Calculated properties

DFT-r2SCAN run on Tl₆LuLi (Fm3̄m, no. 225) finished: magnetic moment per formula unit = 0.00 μB
r2SCANh run on Cu12NbO4(PO4)3 (P3m1) finished: magnetic moment per formula unit = 0.00 μB
DFT-r2SCAN run on Sc₃BN (R3̄m, no. 166) finished: magnetic moment per formula unit = 0.00 μB
r2SCAN+rVV10 run on Ag₂RbBr₃ (Cmcm, no. 63) finished: magnetic moment per formula unit = 0.00 μB
DFT-r2SCAN run on Al₄Fe₈Y (I4/mmm, no. 139) finished: magnetic moment per formula unit = 18.94 μB
r2SCAN+U run on InFeLa₂O₆ (C2/m, no. 12) finished: magnetic moment per formula unit = 0.00 μB
DFT-r2SCAN run on W₂CuDyO₈ (P1̄, no. 2) (remark: 4f moments left out) finished: magnetic moment per formula unit = 0.00 μB
r2SCAN+rVV10 run on KRbS (Pnma, no. 62) finished: magnetic moment per formula unit = 0.00 μB
DFT-r2SCAN run on MnPb₂Te₄ (R3̄m, no. 166) (remark: another spin order may be lower) finished: magnetic moment per formula unit = 3.56 μB
DFT (LDA) run on RhNiF₆ (P3̄, no. 147) (remark: another spin order may be lower) finished: magnetic moment per formula unit = 1.65 μB
DFT-r2SCAN run on Ga₃CoTm (Pnma, no. 62) (remark: 4f moments left out; the magnetic order is undecided) finished: magnetic moment per formula unit = 0.00 μB
OFR2 run on TiMoPt4Ag2 (P-4m2) (remark: another spin order may be lower) finished: magnetic moment per formula unit = 3.81 μB
DFT-r2SCAN run on In₂CaO₄ (C2/m, no. 12) finished: magnetic moment per formula unit = 0.00 μB
rMS-RPBEl run on TiRb₂F₅ (P4/mmm, no. 123) finished: magnetic moment per formula unit = 1.00 μB
DFT-r2SCAN run on CuPd₆Tm (Fm3̄m, no. 225) (remark: 4f moments left out) finished: magnetic moment per formula unit = 0.00 μB
DFT-r2SCAN run on IrFe (Pm3̄m, no. 221) finished: magnetic moment per formula unit = 0.00 μB
DFT (LDA) run on Al₂MnRu (P4/mmm, no. 123) (remark: doubtful; other calculations of this phase find no net moment) finished: magnetic moment per formula unit = 2.24 μB
rev-vdW-DF2 run on Cr2Ni3Pt3 (Fmmm) (remark: another spin order may be lower) finished: magnetic moment per formula unit = 4.51 μB
r2SCAN+rVV10 run on monoclinic HfO2 (P21/c) finished: magnetic moment per formula unit = 0.00 μB
DFT (LDA) run on AlMg₃NiCe (Cmcm, no. 63) (remark: another spin order may be lower) finished: magnetic moment per formula unit = 0.61 μB
DFT-HSE06 run on BiCaKF₆ (P6̄, no. 174) finished: magnetic moment per formula unit = 0.00 μB
r2SCAN+U run on Li3CuMn8O16 (Pmm2) (remark: the magnetic order is undecided) finished: magnetic moment per formula unit = 20.00 μB
DFT-r2SCAN run on MgNb3O8 (Cm) finished: magnetic moment per formula unit = 0.00 μB
DFT-r2SCAN run on NiCoTe6 (R-3) finished: magnetic moment per formula unit = 0.00 μB
DFT-PBEsol run on Co₃Mn₃S₂O₄ (C2/m, no. 12) (remark: another spin order may be lower) finished: magnetic moment per formula unit = 11.34 μB
DFT-r2SCAN run on Mn₃CaBa₂O₆ (Fmmm, no. 69) finished: magnetic moment per formula unit = 0.00 μB
DFT-r2SCAN run on SnGa₂CdN₄ (Pmn2₁, no. 31) finished: magnetic moment per formula unit = 0.00 μB
DFT-r2SCAN run on L12 Ni₃Fe (Pm3̄m, no. 221) finished: magnetic moment per formula unit = 5.26 μB
DFT-PBEsol run on FeMo₄S₈ (F4̄3m, no. 216) (remark: another spin order may be lower) finished: magnetic moment per formula unit = 3.11 μB
DFT-PBEsol run on MgBiY₃Se₃ (Pm3̄m, no. 221) finished: magnetic moment per formula unit = 0.00 μB
r2SCAN+rVV10 run on Ni₃Nb₂P₄ (Cmce, no. 64) finished: magnetic moment per formula unit = 0.00 μB
DFT-PBE run on L21 VCo₂Si finished: magnetic moment per formula unit = 2.81 μB